First-principles data

## ZrAgCsTe<sub>3</sub> [P2<sub>1</sub>/m, #11]
r2SCAN+rVV10 results
volume of the unit cell (Z = 2): 407.8 Å³

## ZnCuKTe<sub>2</sub> [I-4m2, #119]
r2SCANh results
volume of the unit cell (Z = 2): 273.7 Å³
volume per atom: 27.37 Å³

## LiSiBO<sub>4</sub> [I-4, #82]
r²SCAN results
volume of the unit cell (Z = 2): 131.2 Å³
volume per atom: 9.370 Å³

## CsGaOSe [Pmm2]
GGA-PBEsol results
volume of the unit cell (4 atoms): 99.87 Å³
volume per atom: 24.97 Å³

## Bi<sub>2</sub>Te<sub>5</sub> [C2/m, #12]
rVV10 results
volume of the unit cell (14 atoms): 513.7 Å³

## SnNi<sub>4</sub> [R-3m, #166]
HSE results
remark: doubtful
volume of the unit cell (hexagonal axes, 15 atoms): 207.8 Å³

## alpha-lead dioxide
r²SCAN results
volume of the unit cell (12 atoms): 165.3 Å³

## Cu<sub>7</sub>CaSr<sub>8</sub>F<sub>32</sub> [Immm, #71]
r2SCAN+U results
volume of the unit cell (Z = 2): 1376 Å³

## CaSnSe2 [R-3m]
r²SCAN results
volume of the unit cell (hexagonal axes): 326.2 Å³
number of atoms in the cell: 12

## PtTaSe<sub>4</sub> [P2/m, #10]
rVV10 results
volume of the unit cell: 140.9 Å³
number of formula units Z: 1

## Li<sub>2</sub>Au<sub>4</sub>Y [I4/mmm, #139]
r²SCAN results
volume of the unit cell (14 atoms): 255.1 Å³

## vanadium pentoxide [Cm, #8]
r2SCAN+U+rVV10 results
volume of the unit cell (Z = 2): 156.9 Å³